Computed values

r²SCAN run on Nb3Mo2C (Cmcm) finished: volumetric mass density = 8.91 g/cm³, energy relative to competing phases = 226 meV/atom, cohesion energy = 6.49 eV per atom, DOS at the Fermi level = 0.72 per eV per atom
r²SCAN run on Sr2LaFe2O7 (Cmme) finished: volumetric mass density = 5.89 g/cm³, energy relative to competing phases = 5 meV/atom, cohesion energy = 5.69 eV per atom, DOS at the Fermi level = 0.14 per eV per atom
r2SCAN+rVV10 run on sodium orthotantalate (Pnma) finished: volumetric mass density = 4.99 g/cm³, cohesion energy = 5.32 eV per atom
r2SCAN+rVV10 run on FeSbTe (P2_1/c) finished: volumetric mass density = 8.39 g/cm³, energy relative to competing phases = 65 meV/atom, cohesion energy = 3.42 eV per atom; vs experimental value: density = 7.97 g/cm³ (arsenopyrite type, 298 K, X-ray density)
HSE run on BaInSnH (P3m1) finished: volumetric mass density = 5.774 g/cm³, average nearest-neighbor distance ⟨d_NN⟩ = 2.374 Å, unit-cell edge length a = 4.768 Å, unit-cell parameter c = 5.433 Å, mean distance between the tin site and the 3 closest atoms = 2.846 Å
r2SCAN+rVV10 run on a-SiAlON (30 at.% Si, 8 at.% Al, 42.2 at.% O and 19.8 at.% N) (remark: a learned potential made the glass) finished: specific mass = 2.70 g/cm³
r²SCAN run on CeAu4Zn2 (I4/mmm) finished: volumetric mass density = 13.4 g/cm³
r²SCAN run on GaAl3As3Bi (Pmm2) finished: volumetric mass density = 4.864 g/cm³, average nearest-neighbor distance ⟨d_NN⟩ = 2.507 Å, unit-cell edge length a = 4.130 Å, b lattice parameter = 4.132 Å, unit-cell parameter c = 11.69 Å, mean distance between the bismuth site and the 4 closest atoms = 2.674 Å
r²SCAN run on ZnTe (F-43m) finished: volumetric mass density = 5.61 g/cm³, energy relative to competing phases = -402 meV/atom, cohesion energy = 2.44 eV per atom; vs experimental value: density = 5.6 g/cm³ (zincblende, 300 K), cohesive energy = 104.6 kcal/mol
r²SCAN run on ZnV4O11 (C2/m) finished: volumetric mass density = 4.18 g/cm³, energy relative to competing phases = 26 meV/atom, cohesion energy = 5.58 eV per atom
r2SCAN+rVV10 run on Ni4Sb3Te5 (R3) finished: volumetric mass density = 8.10 g/cm³, energy relative to competing phases = 51 meV/atom, cohesion energy = 3.56 eV per atom, DOS at the Fermi level = 0.51 per eV per atom
r²SCAN run on SmDyAl2O6 (Pmn2_1) finished: volumetric mass density = 7.46 g/cm³, energy relative to competing phases = 5 meV/atom
HSEsol run on Mg12Zn11SnSe24 (Pm) finished: volumetric mass density = 4.27 g/cm³, energy relative to competing phases = 53 meV/atom
r²SCAN run on CuScAlO4 (P2/c) finished: volumetric mass density = 4.42 g/cm³, cohesion energy = 6.00 eV per atom
r²SCAN run on TaNb2O5 (P2_1/m) finished: volumetric mass density = 8.30 g/cm³, energy relative to competing phases = 70 meV/atom, cohesion energy = 7.04 eV per atom, DOS at the Fermi level = 0.17 per eV per atom
r²SCAN run on VCu2Zn (P4/mmm) finished: volumetric mass density = 8.167 g/cm³, average nearest-neighbor distance ⟨d_NN⟩ = 2.572 Å, unit-cell edge length a = 2.572 Å, unit-cell parameter c = 7.481 Å, mean distance between the copper site and the 14 closest atoms = 2.745 Å